Compound	Space group	Method	⟨ε_2^inter⟩ (800–2500 nm)
La₂Ru₂GaSn	Cm	DFT (r2SCAN)	30
Ca4Pt2AgAu	R-3m	DFT (r2SCAN)	15
ScCo₆Ge₄Si₂	P6/mmm	DFT (r2SCAN)	33
Ta₂B	I4/mcm	DFT (r2SCAN)	28
Ca₃Zn₂Si₃	Cmcm	DFT (r2SCAN)	15
La₄Ni₃Si	Pmm2	DFT (r2SCAN)	35
Mo₄Al	I4/m	DFT (r2SCAN)	44
Th₂RuIr₃Si₄	P4̄m2	DFT (r2SCAN)	25
YNi₂IrB	P4/mmm	DFT (r2SCAN)	25
CoNi3	P63/mmc	DFT (r2SCAN)	37
Mg5AgAu6	Immm	DFT (r2SCAN)	29
La3TeS2	P-3m1	r²SCAN+rVV10	19
EuAuP	P6₃/mmc	DFT (r2SCAN)	15
Sc₂Ni₃CuSi₄	P4̄m2	DFT (r2SCAN)	25
IrPd₂Pt₉	P4/mmm	DFT (r2SCAN)	70
Ru₂ZnSi	Fm3̄m	DFT (r2SCAN)	21
HfZrBiP	P6₃mc	DFT (r2SCAN)	35
Ca2Zn3Ga4Si	P-4m2	DFT (r2SCAN)	23
Zr₃Al₅	I4/mmm	DFT (r2SCAN)	27
La2Ir4InSb3	P-4m2	DFT (r2SCAN)	24
SrCa2Sn9	P4/mmm	DFT (r2SCAN)	92
PaVCo₂H₆	R3̄m	DFT (r2SCAN)	19
Ti₁₀Si₃Sb₃	P6̄2m	DFT (r2SCAN)	36
CaLaPd₂Cu₂	P3̄m1	DFT (r2SCAN)	25